Calculated properties

DFT-PBEsol gives SnSiO4 (I-4) (remark: doubtful) a mh* (harmonic average over directions) of 4.470 m_e.